Calculations on ScRuPdIn (space group F-43m) with r2SCAN yield a formation energy per atom of -0.65 eV atom⁻¹.

Calculations on BaWCu2 (space group Pmma) with r2SCAN yield a formation energy per atom of 0.08 eV atom⁻¹.

Calculations on Co6Mn4CrVB6 (space group Pm) with r2SCAN yield a formation energy per atom of -0.39 eV atom⁻¹.

With MACE-MPA-0 (machine-learned potential), we obtain for VMo2Ti (space group F-43m) a formation energy per atom of -0.08 eV atom⁻¹.

With r2SCAN, we obtain for HfU2 (space group P6/mmm) a formation energy per atom of 0.07 eV atom⁻¹.

With r2SCAN, we obtain for Pd9MgSc2 (space group P4/mmm) a formation energy per atom of -0.73 eV atom⁻¹.

Calculations on GaZn2La (space group Amm2) with r2SCAN yield a formation energy per atom of -0.48 eV atom⁻¹.

Calculations on defect chalcopyrite In2HgTe4 with BLYP yield a formation energy per atom of -0.31 eV atom⁻¹.

With r2SCAN, we obtain for Ni4Cu3Co (space group P4/mmm) a formation energy per atom of 0.04 eV atom⁻¹.

Calculations on Nb4YS8 (space group P63/mmc) with r2SCAN yield a formation energy per atom of -1.56 eV atom⁻¹.

With r2SCAN, we obtain for SnAlF7 (space group Imma) a formation energy per atom of -3.15 eV atom⁻¹.

Calculations on YAu2In3 (space group Pmc21) with r2SCAN yield a formation energy per atom of -0.53 eV atom⁻¹.